wolframite-type GaTaO4 (P2/c), Ta(4f) photoemission peak, reference: tantalum, in space group 229 | r2SCAN | EB referred to the valence-band maximum (VBM) 23.51 eV | core-level shift 1.91 eV | initial-state CLS 0.03 eV | screening contribution to the core-level shift 1.88 eV
Pb2SiO4 (P-1), conduction electrons | r2SCAN + spin-orbit coupling | 300 K Seebeck coefficient when doped to 1e+18 carriers per cubic centimeter -529 uV/K | 300 K Seebeck coefficient when doped to 1e+19 carriers per cubic centimeter -336 uV/K | 300 K Seebeck coefficient when doped to 1e+20 carriers per cubic centimeter -175 uV/K | 300 K Seebeck coefficient when doped to 1e+21 carriers per cubic centimeter -59 uV/K
P4/mmm CoPt(101) on an Im-3m tungsten(110) substrate | r2SCAN+rVV10 | ideal work of separation 5.09 J/m^2 | shortest distance across the interface 2.45 Å | Φ(CoPt) − Φ(W) 0.21 eV
KTaO3/KNbO3 on SrTiO3(001) | a dielectric-dependent hybrid + spin-orbit coupling (remark: this method failed a lab check: barrier for electrons) | conduction-band edge of KNbO3 above that of KTaO3 -0.672 eV
Sr3NbSn2O9 (P-3m1), on the lattice of Ba3NbSn2O9 | r2SCAN | mean nearest-neighbour distance 2.219 Å | mean distance between the strontium site and the 12 closest atoms 2.958 Å
InBSb2 (P-4m2), +2% uniaxial strain along [100], other dimensions held | HSE12s | N(E) within ~0.2 eV of EF 0.037 states/eV per atom | E_strain 3.565 meV per atom | uniaxial stress (tension positive) 2.213 GPa
Y2VAsO8 (I-4) | SCAN | enthalpy of formation -3.0 eV per atom
TaVGe4 (C2/m) | r2SCAN | average interband ε₂ between 800 and 2500 nm 26